DFT results

Task: estimate the r2SCAN+rVV10 result for AuSe4S2Br2 [P-1].
Answer: distance between the nearest selenium and sulfur atoms 2.20 Å, distance between the nearest gold and selenium atoms 2.53 Å and distance between the nearest gold and bromine atoms 2.62 Å

Q: What does PET-OMAD-S (machine-learned potential) give for ordered Zr0.5Ti0.5N [Pmmn]?
A: The bulk modulus K is 247 GPa.

Q: What does DFT (r2SCAN) give for AlCr2VS6 [R3]?
A: The elastic stiffness constant C15 is 5.4 GPa.

Task: estimate the DFT-PBEsol result for Heusler LiAg2Sn [Fm-3m].
Answer: bulk modulus K 75 GPa

Q: What does DFT (r2SCAN) give for BaCu3O4 [Cmmm]?
A: The abs(C_Q) for O is 4.79 MHz and the frequency of the uppermost O NQR line is 1.30 MHz.

Q: What does DFT (r2SCAN) give for Mg4Pd3As [R-3m]?
A: The interband part of Im ε(ω) at a photon energy of 0.5 eV is 73, the interband part of Im ε(ω) at a photon energy of 0.75 eV is 41, the interband part of Im ε(ω) at a photon energy of 1 eV is 24, the interband part of Im ε(ω) at a photon energy of 1.25 eV is 18, the interband part of Im ε(ω) at a photon energy of 1.5 eV is 20 and the interband part of Im ε(ω) at a photon energy of 2 eV is 18.

Q: What does SevenNet-l3i5 (machine-learned potential) give for Sc5Ag4In [P4/mmm]?
A: The lowest optical-branch frequency at the BZ center (negative for an imaginary mode) is 39.78 cm^-1.

Task: estimate the DFT (r2SCAN) result for YPt2Al4 [Pnma].
Answer: elastic stiffness constant C44 74.0 GPa, elastic stiffness constant C55 41.8 GPa and elastic stiffness constant C66 57.7 GPa

Task: estimate the DFT (r2SCAN) result for BaMg2Si2 [I4/mmm].
Answer: rms atomic displacement of barium per Cartesian direction at 298 K 0.095 Å, rms atomic displacement of magnesium per Cartesian direction at 298 K 0.096 Å and rms atomic displacement of silicon per Cartesian direction at 298 K 0.089 Å

Task: estimate the DFT (r2SCAN) result for HfZrZn17 [R3m].
Answer: reflectivity for light of wavelength 450 nm 56 %, reflectivity for light of wavelength 550 nm 56 %, reflectivity for light of wavelength 633 nm 57 % and reflectivity for light of wavelength 650 nm 56 %

Q: What does DFT (r2SCAN) give for Ta12O29(PO4) [C2]?
A: The DOS(E_F) (with SOC) is 0.18 per eV per atom and the E_coh (SOC) is 7.06 eV/atom.

Task: estimate the DFT (r2SCAN) result for La2MgAlN [P4/mmm].
Answer: enthalpy of formation -0.74 eV/atom